DFT results

chalcopyrite GaAgSe2 by DFT-r2SCAN => rms thermal displacement of Ag atoms parallel to c at 298 K 0.185 Å, root-mean-square displacement of silver perpendicular to the c axis at 298 K 0.180 Å, rms thermal displacement of Ga atoms parallel to c at 298 K 0.114 Å, root-mean-square displacement of gallium perpendicular to the c axis at 298 K 0.115 Å, rms thermal displacement of Se atoms parallel to c at 298 K 0.134 Å, root-mean-square displacement of selenium perpendicular to the c axis at 298 K 0.118 Å
Fm-3m ZrC(100) on P-3m1 La2O3(0001) by r2SCAN+rVV10 with HSE06 band edges (remark: this method failed a lab check: a barrier's change between two metals on one substrate) => n-type Schottky barrier 1.96 eV, p-type Schottky barrier 3.32 eV
Pd2AgSe4 (Fd-3m) by DFT-r2SCAN => ⟨q_Bader⟩(Ag) 0.31 e, ⟨q_Bader⟩(Pd) 0.33 e, ⟨q_Bader⟩(Se) -0.24 e
ferroelectric LiNbO3 (R3c), P substituting for O, 1 in 24 by DFT-HSE06 => calculated E_LUMO − E_HOMO 1.702 eV, total spin magnetic moment of the cell 1 μ_B, largest on-site spin moment 0.442 μ_B